First-principles data

Formula  Space group  System  Method  Remark  Result
IrMn6Ru  P4/m, no. 83  -  r²SCAN  -  maximum local spin magnetic moment μ_spin within a sphere 3.63 Bohr magnetons; average spin splitting within 1 eV below the valence band maximum 0.137 eV; mean spin-splitting energy over the first 1 eV of the unoccupied bands 0.093 eV; maximum spin polarisation of the current 21 %; energy difference E_non-AM − EAM between the most stable non-altermagnetic and altermagnetic orders 2.1 meV per magnetic atom
Cl6CuHRb2  I4/mmm, no. 139  -  r²SCAN+rVV10  -  nearest-neighbour H–Cl distance 1.56 Å; nearest-neighbour Cu–Cl distance 2.17 Å; nearest-neighbour Rb–Cl distance 3.46 Å
CuGa2LiSe4  I-42m, no. 121  -  HSE06  -  unit-cell parameter a 5.545 Å; cell parameter along the c axis 11.72 Å; density 4.846 g/cm3; mean NN distance 2.441 Å; shortest center-to-vertex distance in the Li coordination polyhedron 2.483 Å; longest Li–X distance (X = first-shell neighbor) 2.483 Å
Ca2O2Sb2Se3  C2/m, no. 12  -  r²SCAN with spin–orbit coupling  The undoped crystal's own electrons and holes change the coefficient by 10 μV/K or more up to 10¹⁸ per cm³ at 600 K and up to 10¹⁹ at 900 K, and the second set's often at heavier doping and lower temperature too. Those values hang on the gap, and on giving electrons and holes the same relaxation time. r2SCAN usually makes a gap too narrow. HSE06 gives these bands a gap of 0.63 eV  thermopower S (undoped, T = 300 K) 48 μV/K; thermopower S (undoped, T = 600 K) 1 μV/K; thermopower S (undoped, T = 900 K) -11 μV/K
Cs2ScGaS4  Fddd  -  r²SCAN+rVV10  -  a-axis hole effective mass 1.1 m₀; m*h,b 1.9 m₀; effective mass of holes in the c direction 25 m₀
MnO8P2  C2/c, no. 15  -  r²SCAN+U  -  V/N 12.4 A^3/atom
Mg3Rh3Zn  Cmmm, no. 65  -  r²SCAN  -  Rh 4d partial density of states at the Fermi level per eV per Rh atom 0.47; Zn 3d partial density of states at the Fermi level per eV per Zn atom 0.015
Ag6InMg  Amm2, no. 38  -  r²SCAN  -  electric field gradient (EFG) Vzz at magnesium nuclei -0.26 ×10²¹ V/m²; asymmetry parameter of the electric field gradient at Mg 0.52; abs(CQ) for Mg 1.24 MHz; highest NQR transition frequency for Mg 0.356 MHz; electric field gradient (EFG) Vzz at indium nuclei 0.70 ×10²¹ V/m²; asymmetry parameter of the electric field gradient at In 0.28
AuZn2  I4/mmm, no. 139  -  r²SCAN  -  Au 5d partial density of states at the Fermi level per eV per Au atom 0.043; Zn 3d partial density of states at the Fermi level per eV per Zn atom 0.006
Er4Ge6Os7  Im-3m, no. 229  -  r²SCAN  -  interband contribution to ε2 at 3 eV 12; interband contribution to ε2 at 5 eV 13
MgBeSe2  I-42d  Li on Be's site  r²SCAN with HSE06 band edges  further charges may be stable  spectral width of the emission at T = 300 K (e⁻ capture, initial q = 0) 0.41 eV
GeNiY  Pnma, no. 62  -  r²SCAN  -  product of resistivity and electron mean free path along the least favourable axis 22.8 ×10⁻¹⁶ Ω m²
AlDyGe  Cmcm, no. 63  -  r²SCAN  -  CIE L* 77; a* (CIELAB colour) 2; CIELAB yellow-blue coordinate b* -1; C*ab 2
Ga4La3Mg4  Immm, no. 71  -  r²SCAN  -  C44 39.3 GPa; C55 47.2 GPa; C66 55.9 GPa
Fe7Ga3(11-20) surface  R-3m, no. 166  slab: large  r²SCAN  -  hydrogen adsorption energy calculated with the r²SCAN functional -0.73 eV; *CH3 adsorption energy ΔE from r2SCAN 0.30 eV; difference in adsorption energy (H minus CH3) at the r2SCAN level -1.03 eV
O3SrV  P-1, no. 2  -  r²SCAN+U  -  E_form -2.87 eV atom⁻¹